Within PBEsol+D3(BJ), Cd(Al) (site 2 of 4) in Al₂TeSe [P3m1] (1 in 16) (remark: doubtful: the moment doesn't fit the electron count, so bands are partly filled on this k-mesh) is found to have a net spin moment of the cell of 0.522 μB and a largest spin moment on one atom of 0.018 μB.

Within BEEF-vdW, Nb(Bi) in GeBi₂Te₄ [R3̄m] (1 in 8) is found to have a net spin moment of the cell of 1.996 μB and a largest spin moment on one atom of 1.381 μB.